Computed values

Y3SrS4 (Cmmm) by r2SCAN meta-GGA => energy above the ground-state hull 38 meV/atom, E_coh 5.52 eV/atom, electronic density of states at the Fermi level N(EF) 0.39 per eV per atom, γ_band 7.36 mJ/(mol K²), theoretical density 4.48 g/cm3
Pd4La2CaAs4 (Pmmm) by r2SCAN meta-GGA => energy above the ground-state hull 18 meV/atom, E_coh 4.56 eV/atom, electronic density of states at the Fermi level N(EF) 0.22 per eV per atom, γ_band 5.7 mJ/(mol K²), theoretical density 7.58 g/cm3
ZnBa3Ge3 (C2/m) by r2SCAN meta-GGA => energy above the ground-state hull 58 meV/atom, E_coh 3.35 eV/atom, electronic density of states at the Fermi level N(EF) 0.13 per eV per atom, γ_band 2.17 mJ/(mol K²), theoretical density 5.54 g/cm3
W4EuSrO12 (Pmm2) by r2SCAN+U => energy above the ground-state hull 72 meV/atom, electronic density of states at the Fermi level N(EF) 0.10 per eV per atom, γ_band 4.1 mJ/(mol K²), theoretical density 8.16 g/cm3, N(EF) with SOC 0.13 per eV per atom
In2CuHf6 (P-62m) by r2SCAN meta-GGA => energy above the ground-state hull 27 meV/atom, E_coh 5.39 eV/atom, electronic density of states at the Fermi level N(EF) 0.71 per eV per atom, γ_band 15.03 mJ/(mol K²), theoretical density 12.01 g/cm3, SOC-corrected formation energy -0.182 eV/atom
MoZrP (P-62m) by r2SCAN meta-GGA => energy above the ground-state hull 0.0 meV/atom, E_coh 5.98 eV/atom, electronic density of states at the Fermi level N(EF) 0.38 per eV per atom, γ_band 2.70 mJ/(mol K²), theoretical density 7.57 g/cm3
CaTl2Na3O6 (C2/m) by r2SCAN meta-GGA => energy above the ground-state hull 54 meV/atom, E_coh 3.70 eV/atom, electronic density of states at the Fermi level N(EF) 0.39 per eV per atom, γ_band 11.2 mJ/(mol K²), theoretical density 6.31 g/cm3, SOC-corrected formation energy -1.477 eV/atom
La5BaTe6 (C2/m) by r2SCAN+rVV10 => energy above the ground-state hull 24 meV/atom, E_coh 5.06 eV/atom, electronic density of states at the Fermi level N(EF) 0.60 per eV per atom, γ_band 17.0 mJ/(mol K²), theoretical density 6.33 g/cm3, SOC-corrected formation energy -1.857 eV/atom